BiCe2Rb3Se6 (C2/m, no. 12) by r²SCAN+rVV10 -> electron effective mass 31.00 m0
Ac2O3 (P-3m1, no. 164), under biaxial strain of -2% in the (0001) plane by PBEsol -> electron effective mass 0.31 m0
CdO4Sn2Zn (Imm2, no. 44) by r²SCAN+D3(BJ) -> electron effective mass 2.47 m0
Rb2NaAuO (P4/mmm) by PBEsol -> electron effective mass 0.33 m0